Computed values

Q: What does DFT-r2SCAN give for SrHg3 (P63/mmc)?
A: The cell volume V (Z = 2) is 217.7 Å³.